Calculated properties

- MgCaS2 (R-3m): PET-OMAD-S (machine-learned potential) lowest optical-branch frequency at the BZ center (negative for an imaginary mode) 176.9 cm^-1, directionally averaged linear coefficient of thermal expansion (CTE) at 300 K 14.51 ×10⁻⁶ K⁻¹, α⊥c(300 K) 15.63 ×10⁻⁶ K⁻¹, αc at 300 K 12.28 ×10⁻⁶ K⁻¹, Gruneisen gamma at 300 K 1.535, constant-pressure heat capacity at 300 K 93.16 J/(mol K)
- SiSSe (I2_12_12_1): PBEsol lowest optical-branch frequency at the BZ center (negative for an imaginary mode) 65.98 cm^-1, directionally averaged linear coefficient of thermal expansion (CTE) at 300 K 11.23 ×10⁻⁶ K⁻¹, Gruneisen gamma at 300 K 0.521, constant-pressure heat capacity at 300 K 64.50 J/(mol K), entropy at 298.15 K 85.38 J/(mol K)